First-principles data

- Al4As3Sb (R3m): PET-OMat-S (machine-learned potential) unit-cell volume (hexagonal axes) 603.3 Å³, number of formula units Z 3, volume per atom 25.14 Å³
- Cs2TlBiBr6 (P21/c): r2SCAN+rVV10 unit-cell volume (20 atoms) 794.4 Å³
- CuCaGeH (P4/nmm): PBEsol unit-cell volume 120.3 Å³, number of formula units Z 2
- RbAgCl2 (P4/mmm): PBEsol unit-cell volume (4 atoms) 108.2 Å³, volume per atom 27.04 Å³
- PtS (P42/mmc): PET-OMAD-S (machine-learned potential) unit-cell volume 73.18 Å³, number of atoms in the cell 4, volume per atom 18.29 Å³
- Ga3Co7 (C2/m): MACE-MPA-0 (machine-learned potential) unit-cell volume 233.6 Å³, number of formula units Z 2
- In4BP5 (Cm): r²SCAN unit-cell volume (20 atoms) 447.5 Å³, volume per atom 22.37 Å³
- V3NbCN3 (P3m1): PBEsol unit-cell volume 72.86 Å³, number of atoms in the cell 8
- A15 Mo3Si (Pm-3n): HSE06 unit-cell volume 114.7 Å³, number of atoms in the cell 8
- AlNb (P21/m): SCAN+rVV10 unit-cell volume (Z = 2) 66.17 Å³
- CaF2 (Fm-3m): PBEsol unit-cell volume (Z = 4) 158.5 Å³
- Zn3InAlS6 (R3): PBEsol unit-cell volume (hexagonal axes) 692.4 Å³, number of formula units Z 3
- Zn3Ni (P63/mmc): r²SCAN unit-cell volume (8 atoms) 100.6 Å³, volume per atom 12.57 Å³
- AlNb4Mo5 (P4/mmm): GAM unit-cell volume 165.7 Å³, number of formula units Z 1, volume per atom 16.57 Å³
- CaHfN2 (P63mc): r²SCAN unit-cell volume 105.7 Å³, number of atoms in the cell 8, volume per atom 13.21 Å³
- Al4GaAs5 (I-4m2): HSE06 unit-cell volume 458.8 Å³, number of formula units Z 2